First-principles data

Calculations on RbLi3N4O12 in R32 with r2SCAN meta-GGA yield a quadrupole coupling size (Li) of 0.042 MHz and a highest NQR line (Li) of 0.022 MHz.
With TASK, we obtain for MgCd4Te5 in R3m a mean electron effective mass of 0.15 electron masses.
Calculations on Pd3Co2La8 in C2/m with r2SCAN meta-GGA yield a net magnetic moment of 0.00 μB per atom.
With r2SCAN+rVV10 shifted to the HSE06 gap, we obtain for BiAg2Rb4Sb in Amm2 a refractive index at long wavelengths of 2.68, an electronic permittivity of 7.16, a refractive index at 589 nm of 3.69, a birefringence at long wavelengths of 0.470, a birefringence at 589 nm of 1.009 and an onset of direct absorption at 1 per μm of 2.10 eV.
Calculations on UBiTe in P4/nmm with r2SCAN+rVV10 yield a shear modulus of 35.8 GPa, a Young's modulus of 89.9 GPa, a Poisson ratio of 0.26, a density of 10.4 g/cm³, a hydrostatic bulk modulus of 60.7 GPa and a universal anisotropy index of 0.86.
With r2SCAN meta-GGA, we obtain for NiNbTi2 in P4/mmm an interband ε2 (3 eV) of 21 and an interband ε2 (5 eV) of 11.
With DFT (PBEsol), we obtain for Pd3TaTi2Ge3 in Amm2 a lowest optical phonon at the zone centre (negative if imaginary) of 95.32 cm⁻¹.
Calculations on CaMnTi8(PO4)12 in R-3 with r2SCAN+U yield an electron density of states mass of 18 m_e, an effective density of conduction states at 300 K of 1.9e+21 per cm³, a distance to the next conduction band of its spin of 0.00 eV, a distance to the conduction bottom of the other spin of 0.02 eV, a hole density of states mass of 10 m_e and an effective density of valence states at 300 K of 8.5e+20 per cm³.
With r2SCAN meta-GGA, we obtain for MoTa7 in Cmmm (-2.4% biaxial strain in the (010) plane, other dimensions held) a lowest optical phonon at the zone centre (negative if imaginary) of 102.2 cm⁻¹.
Calculations on RhCaBN in P4/nmm with r2SCAN meta-GGA (remark: metallic, and in good metals electrons carry most of the heat) yield a bulk over shear modulus of 2.10, a longitudinal sound speed of 6.73 km/s, a transverse sound speed of 3.63 km/s, a mean sound speed of 4.05 km/s, a Debye temperature of 513 K and a minimum lattice thermal conductivity of 1.4 W/(m K).
With HSE06 hybrid DFT, we obtain for WF5 in C2/c an electronic permittivity of 2.46, a refractive index of 1.57, a birefringence of 0.084, a reflectance below the gap of 0.049 and an electronic polarisability of 6.15 Å³ per formula unit.
Calculations on GaPtMn2 in P4/mmm with r2SCAN meta-GGA yield a resistivity times mean free path along worst axis of 24.5 ×10⁻¹⁶ Ω m².
Calculations on ZnMgS2 in Pmc2_1 with r2SCAN + SOC yield a valence split off energy of 0.067 eV, a valence spin splitting of 0.00 meV and a conduction spin splitting of 0.00 meV.
Calculations on CuNa5O2Te in P4/mmm (+3.6% shear strain between [100] and [001]) with HSE06 hybrid DFT yield a mean electron effective mass of 0.53 electron masses.
Calculations on Ni2Zr2Ge in P4/mbm with r2SCAN meta-GGA yield a states at the Fermi level per eV per atom of its element (Zr 4d) of 0.55, a states at the Fermi level per eV per atom of its element (Ni 3d) of 0.27, a states at the Fermi level per eV per atom of its element (Ge 4s) of 0.018 and a states at the Fermi level per eV per atom of its element (Ge 4p) of 0.23.
With perturbation theory (r2SCAN), we obtain for Bi2TeS2 in R-3m (temperature: 600, bands: hse06, carriers: electrons, doping: 19) an electronic permittivity, as AMSET was given it of 15.5.
With r2SCAN+rVV10, we obtain for Ba2AsN2 in C2/m a mean Bader basin volume (Ba) of 28.7 Å³, a mean Bader basin volume (As) of 45.6 Å³ and a mean Bader basin volume (N) of 16.4 Å³.
Calculations on SnZnPd4Sc2 in R-3m with r2SCAN meta-GGA yield a mean Bader charge (Sc) of 1.64 e, a mean Bader charge (Pd) of -0.91 e, a mean Bader charge (Zn) of 0.23 e and a mean Bader charge (Sn) of 0.15 e.
Calculations on BaLaCoO4 in Cm with r2SCAN+U yield a colour CIELAB (L*) of 43, a colour CIELAB (a*) of -2, a colour CIELAB (b*) of 1 and a colour CIELAB (C*) of 3.
Calculations on BiNbO4 in Pnna with r2SCAN meta-GGA yield a net magnetic moment of 0.00 μB per atom.
With r2SCAN meta-GGA, we obtain for PbTa2 in Cmcm a lowest optical phonon at the zone centre (negative if imaginary) of 67.14 cm⁻¹.
Calculations on SnMoS4 in Pmma (-0.8% biaxial strain in the (010) plane) with optB88-vdW yield a density of states within about 0.4 eV of the Fermi level of 0.339 states/eV per atom.
Calculations on VZn2Rb3F9 in P-3m1 with r2SCAN+U shifted to the HSE06 gap yield an onset of direct absorption at 1 per μm of 6.96 eV, a computed onset above band gap of 3.95 eV, an onset of direct absorption at 10 per μm of 8.12 eV, a direct absorption at 589 nm of 0.00 per μm and an efficiency of an ideal solar cell 0.5 μm thick by direct absorption of 0.0 %.
Calculations on Tm2PdPtBi2 in P-4m2 with DFT (PBEsol) yield a formation energy of -0.84 eV per atom.